compound & theory & remark & result \\
\hline
film of SrZn$_2$As$_2$(0001) on LaP(100) & r2SCAN+rVV10 & - & interfacial work of separation 1.00 J m⁻²; shortest film–substrate distance 2.32 Å; interface dipole 0.99 eV \\
film of hexagonal La(0001) on Ta$_2$O$_5$(110) & r2SCAN+rVV10 & this method failed a lab check: work of separation & interfacial work of separation 2.48 J m⁻² \\